Q: What does r2SCAN+rVV10 with HSE06 band edges give for Te vacancy in Ag2Al2Te3Se (C2) (site 2a at 0 0.71 0)?
A: The E$_{ZPL}$ (hole capture, initial charge -1) is 1.32 eV, the Franck–Condon shift for hole capture at charge -1 is 0.17 eV, the ⟨ħω⟩ (h⁺ capture, initial q = -1) is 23 meV, the Huang–Rhys factor S (lower bound, hole capture, q = -1) is 7.7, the classical barrier for nonradiative hole capture in charge state -1 is 1.87 eV and the luminescence band maximum for radiative capture of a hole by the defect with charge -1 is 1.14 eV.

Q: What does r2SCAN+rVV10 with HSE06 band edges give for the point defect Ni$_{\mathrm{W}}$ in ordered W$_{0.5}$Mo$_{0.5}$S$_{2}$ (Cmm2)?
A: The zero-phonon line (ZPL) for electron capture at q = 0 is 0.99 eV, the lattice reorganization energy λ (e⁻ capture, initial q = 0) is 0.06 eV, the peak photon energy emitted if electron capture by the 0 charge state is radiative is 0.93 eV and the photoluminescence linewidth at 300 K for recombination of a conduction-band electron with the defect in charge state 0 is 0.13 eV.

Q: What does r2SCAN+rVV10 with HSE06 band edges give for I vacancy in NbI4 (Cmc21) (site 8b at 0.24 0.24 0.84)?
A: The E$_{ZPL}$ (hole capture, initial charge 0) is 0.64 eV, the Franck–Condon shift for hole capture at charge 0 is 0.10 eV, the luminescence band maximum for radiative capture of a hole by the defect with charge 0 is 0.54 eV and the emission FWHM at 300 K for hole capture in charge state 0 is 0.17 eV.

Task: estimate the r2SCAN with HSE06 band edges result for the point defect Eu$_{\mathrm{Ga}}$ in ordered Ga$_{0.25}$Al$_{0.75}$As (P$\bar{4}$3m).
Answer: zero-phonon line (ZPL) for electron capture at q = 0 1.02 eV, lattice reorganization energy λ (e⁻ capture, initial q = 0) 0.11 eV, peak photon energy emitted if electron capture by the 0 charge state is radiative 0.91 eV and photoluminescence linewidth at 300 K for recombination of a conduction-band electron with the defect in charge state 0 0.18 eV